Pd8SiAs2 [C2/m, monoclinic]; r2SCAN; colour CIELAB (L*): 79; colour CIELAB (a*): 1; colour CIELAB (b*): 6; colour CIELAB (C*): 6
scandium tin sulfide (Sc2SnS5) [C2/m, monoclinic], temperature: 300; Boltzmann equation in PET-MAD, on a structure that the potential relaxed and DFT didn't; mean lattice thermal conductivity at 300 K by the Boltzmann equation in a learned potential: 1.47 W/(m K); lattice thermal conductivity in its best direction at 300 K by the Boltzmann equation in a learned potential: 2.24 W/(m K); lattice thermal conductivity in its worst direction at 300 K by the Boltzmann equation in a learned potential: 1.05 W/(m K); ratio of the best direction's lattice thermal conductivity to the worst's at 300 K by the Boltzmann equation in a learned potential: 2.13; mean lattice thermal conductivity with one isotope of each element at 300 K by the Boltzmann equation in a learned potential: 1.48 W/(m K); mean width of the phonons, as a share of their frequency, at 300 K by the Boltzmann equation in a learned potential: 3.04 %
Ni2PtAl intermetallic [P4/mmm, tetragonal]; r2SCAN; interband ε2 (0.5 eV): 21; interband ε2 (0.75 eV): 39; interband ε2 (1 eV): 53; interband ε2 (1.25 eV): 43; interband ε2 (1.5 eV): 40; interband ε2 (2 eV): 29
Ca3Ga2Sn4 [C2/m]; r2SCAN; field gradient Vzz (Ga): 4.48 ×10²¹ V/m²; field gradient's asymmetry (Ga): 0.74; quadrupole coupling size (Ga): 18.5 MHz; highest NQR line (Ga): 10.1 MHz
NaAlPo2 [I4/mcm]; r2SCAN shifted to the HSE06 gap+SOC; refractive index at long wavelengths: 3.05; electronic permittivity: 9.32; refractive index at 589 nm: 3.96; birefringence at long wavelengths: 0.361; birefringence at 589 nm: 0.802; onset of direct absorption at 1 per μm: 1.31 eV
ZnSnAs2 (zinc tin diarsenide) [P-4m2, tetragonal]; r2SCAN+rVV10; electron mass (in the ab plane): 0.029 m_e; electron mass (along c): 0.056 m_e
ordered MgTe0.8Se0.2 [P3m1, trigonal]; r2SCAN+rVV10; nearest neighbours (Mg–Se): 2.56 Å; nearest neighbours (Mg–Te): 2.77 Å
Bi2(SeO3)2(SeO4) [C2/c]; r2SCAN; mean linear thermal expansion (100 K): 9.0 ppm/K; mean linear thermal expansion (200 K): 11.6 ppm/K; mean linear thermal expansion (300 K): 12.6 ppm/K; mean linear thermal expansion (400 K): 13.1 ppm/K; mean linear thermal expansion (500 K): 13.3 ppm/K; mean linear thermal expansion (700 K): 13.6 ppm/K
GdBN2 [R-3c]; r2SCAN; nearest neighbours (B–N): 1.46 Å; nearest neighbours (Gd–N): 2.43 Å
ScF3 [Pm-3m], Zn on Sc's site, in the growth that favours it most; r2SCAN with HSE06 band edges; formation energy with Fermi level in mid gap: -0.39 eV
TiN(100) [Fm-3m] with a CrSb(0001) [P63/mmc] overlayer, coincidence cell 2; r2SCAN+rVV10; work of separation: 1.57 J/m²; shortest distance across: 2.06 Å; contact potential: 0.650 eV
MgCrPd6 intermetallic [P4/mmm, tetragonal]; r2SCAN (remark: metallic, and in good metals electrons carry most of the heat); electronic thermal conductivity by Wiedemann Franz at 300 K (PBEsol): 27 W/(m K); bulk over shear modulus: 2.89; longitudinal sound speed: 4.77 km/s; transverse sound speed: 2.32 km/s; mean sound speed: 2.61 km/s; Debye temperature: 315 K; minimum lattice thermal conductivity: 0.86 W/(m K)
ordered GeTe0.75Se0.25 [R3m, rhombohedral], germanium monovacancy (V_Ge), site 9b at 0.16 0.84 0.33, in the growth that favours it most; r2SCAN+rVV10 with HSE06 band edges (remark: Its formation energy is below zero at every Fermi level, so either the crystal takes up this defect in bulk, or a competing phase that would limit it isn't listed); formation energy with Fermi level in mid gap: -1.00 eV
Ta4Co5As5 [I-4]; r2SCAN; mean Bader charge (Ta): 1.41 e; mean Bader charge (Co): -0.50 e; mean Bader charge (As): -0.63 e
lithium aluminum chloride (Li5AlCl8) [Cmmm, orthorhombic]; r2SCAN; electron density of states mass: 1.5 m_e; effective density of conduction states at 300 K: 4.5e+19 per cm³; distance to the next conduction band: 1.53 eV; hole mass: 3.3 m_e; hole density of states mass: 7.1 m_e; effective density of valence states at 300 K: 4.8e+20 per cm³
Sr2Rh2ZnGa intermetallic [Ibam, orthorhombic]; r2SCAN; colour CIELAB (L*): 81; colour CIELAB (a*): 2; colour CIELAB (b*): 0.00; colour CIELAB (C*): 2